Simulation summary

| formula | space group | method | remark | result |
|---|---|---|---|---|
| VNi14Cu | P4/mmm, no. 123 | r²SCAN | - | magnetic moment 7.29 μB/formula unit |
| La3Fe5TiO14 | P321 | PBE+U | another spin order may be lower | net magnetic moment 4.99 μB per formula unit |
| Ca4CdCuO6 | C2/m | WC | doubtful: the run may have ended in a false, metastable or unconverged electronic or spin state | magnetic moment per formula unit 0.00 μB |
| GeSbSe4 | Pm, no. 6 | r2SCAN+rVV10 | - | total spin moment 0.00 μB/formula unit |
| Ru2TaSn | I4/mmm, no. 139 | r²SCAN | the magnetic order is undecided | total magnetization per formula unit 0.00 μ_B |
| CoAl | P-6m2 | PBE | another spin order may be lower | total magnetization per formula unit 0.66 μ_B |
| NaBeAs | P6_3/mmc, no. 194 | r2SCAN+rVV10 | - | total magnetic moment 0.00 μB per formula unit |
| Pd2PtCu | Cmcm, no. 63 | r²SCAN | - | magnetic moment per formula unit 0.6 μB |
| HfTiV2O8 | Imm2, no. 44 | LDA | another spin order may be lower | total spin moment 2.00 μB/formula unit |
| Na14Mn2O9 | P-3, no. 147 | r²SCAN | - | total magnetic moment 10.0 μB per formula unit |
| Fe3PtB4 | Imm2, no. 44 | PBE | another spin order may be lower | net magnetic moment 3.70 μB per formula unit |
| Sr3RhAmO6 | R-3c, no. 167 | r²SCAN | - | total magnetization 0.00 μB per formula unit |
| Sc2Zr3C4 | C2/m, no. 12 | PBEsol | - | net moment per formula unit 0.00 μB |
| Ca2Hf3O8 | R-3m, no. 166 | HSE06 | - | net moment per formula unit 0.00 μB |
| CsTlSnTe3 | Cmcm, no. 63 | PBE | - | magnetic moment 0.00 μB per formula unit |
| VCr2Sn | Fm-3m, no. 225 | LDA | doubtful; another spin order may be lower | magnetic moment per formula unit 2.96 μB |